Crystal	Symmetry	System	Theory	VBM depth below vacuum [eV]
BiMoO4F	#12	(1 1 -1) surface, O termination above Mo, O and 2 O, from the bulk band edges	r²SCAN	8.6
Ba2BiScO6	Fm-3m	(311) surface, ending in half a plane of Bi over BaO3, from the bulk band edges	HSE	6.0
InSiS3	#12	2D sheet, 2 layers	r²SCAN+rVV10	6.3
cubic RbCdF3	#221	(1 0 0) surface, a half layer of RbF termination above CdF2, from the bulk band edges	r²SCAN	6.3